TiAl (space group P3̄m1) / GGA-PBEsol / unit cell volume (Z = 2): 65.75 Å³ / volume per atom: 16.44 Å³
TaV2Mo2Si10 (space group I4/mmm) / GGA-PBEsol / volume of the conventional unit cell: 396.4 Å³ / number of atoms in the cell: 30
Y₂PtGa (space group P2₁/m) / r²SCAN / unit-cell volume: 183.4 Å³ / number of atoms in the cell: 8
L12 TaRh₃ / r²SCAN+D3(BJ) / unit cell volume (Z = 1): 56.98 Å³